Compound  Space group  Functional  avg. distance from Cd to its 4 NNs [angstrom]  avg. distance from Zn to its 4 NNs [angstrom]
ZnCd3Hg6S4Te6  #6  r2SCAN  2.660  2.576